Calculated properties

r²SCAN predicts that an Y2Rh3Pt(10-11) slab in R-3m (outermost layer a half layer of Y, subsurface Rh) has a work function of 3.6 eV.
PBEsol+U predicts that gallium orthoarsenate in I-4 has a lowest optical phonon at the zone centre (negative if imaginary) of 134.5 cm⁻¹.
PET-OMat-S (machine-learned potential) predicts that CsAgS3 in C2/c has a formation energy of -0.5 eV/atom.
r²SCAN predicts that GdCuSb2 in P4/nmm has a magnetic moment of 0.0 μB/atom.
r2SCAN+rVV10 gives HoPo in Fm-3m (remark: One compound that might be among its lowest competing phases, Ho8Po3 (structure by analogy, space group C2/m, with 44 atoms in its primitive cell), went uncalculated, so the energy above the hull may be too low) an energy above hull of 81 meV/atom.
r²SCAN gives the 119Sn Mössbauer spectrum of HfSnO4 in Cmmm an isomer shift against CaSnO3 or SnO2 (Sn) of 0.06 mm/s, a quadrupole splitting (Sn) of -0.52 mm/s, a field gradient Vzz (Sn) of 5.65 ×10²¹ V/m² and a field gradient's asymmetry (Sn) of 0.86.
r²SCAN predicts that ScPdGa2 in Pnma has a quadrupole coupling size (Pd) of 54.9 MHz and a highest NQR line (Pd) of 15.8 MHz.
r2SCAN+rVV10 predicts that CsPrTe2 in R-3m (remark: 4f moments left out) has a magnetic moment of 0.0 μB/atom.
r²SCAN gives Y2ScSnC in P4/mmm an interband ε2 (3 eV) of 15 and an interband ε2 (5 eV) of 6.9.
the Boltzmann equation for a metal (r2SCAN, scaled by Ziman's formula, with PBEsol's spin-orbit correction) predicts that Sc3MgAu4 in Im-3m (spin-orbit: if heavy) has a phonon-limited resistivity at 77 K by Ziman's formula in r2SCAN, with any correction for spin-orbit coupling of 12.43 μΩ cm.
r²SCAN gives HgAsP in P41212 a magnetic moment of 0.0 μB/atom.
r2SCAN + spin-orbit coupling predicts that Na2Si2O5 in Pna21 has a valence spin splitting of 2 meV and a conduction spin splitting of 0.00 meV.
SevenNet-0 (machine-learned potential) predicts that AgNaSn2I6 in R3 has a lowest optical phonon at the zone centre (negative if imaginary) of 15.18 cm⁻¹.
MACE-MPA-0 (machine-learned potential) predicts that Mg5SeTe4 in I-4m2 has a lowest optical phonon at the zone centre (negative if imaginary) of 38.18 cm⁻¹.
r²SCAN gives AlB2-type NbB2 in P6/mmm a lattice constant a of 3.101 Å, a lattice constant c of 3.325 Å, a density of 6.867 g/cm³, a mean distance to the nearest neighbour of 2.008 Å and a mean distance from Nb to its 12 nearest neighbours of 2.443 Å. In the lab, it shows a = 3.085, c = 3.311 Å (hexagonal) and a density of 6.9 g/cm³.
r²SCAN gives VCu2Zn in I4/mmm a largest atomic moment of 1.51 μB, a magnetisation of 0.00 T, a size of the spin polarisation at Fermi level of 0.00 % and a lead of parallel spins over the best other order of -130 meV per magnetic atom.
HSE gives RuW2N3 in R32 a density of states within about 0.4 eV of the Fermi level of 0.406 states/eV per atom.
r²SCAN predicts that Ti3VMo in P21/m has a bulk modulus of 128 GPa.
DFT-LDA gives Ta5Al3C in P63/mcm a magnetic moment of 0.0 μB/atom.
r²SCAN gives Ba3Zn2Ga2 in C2/m a volume of 32 Å³/atom.
r²SCAN predicts that Ir2TaGa in P4/mmm has a calculated band gap of 0.0 eV.
r2SCAN + spin-orbit coupling predicts that holes in SrBe3O4 in P-62c has a highest power factor over relaxation time (300 K) of 15 ×10¹⁰ W/(m K² s) and a highest power factor over relaxation time (600 K) of 33 ×10¹⁰ W/(m K² s).
r²SCAN gives Cs2SrSe2O8 in R-3m a volume of 18 Å³/atom.
r²SCAN predicts that Ba2ThHf6O16 in R-3 has a bulk modulus of 175 GPa.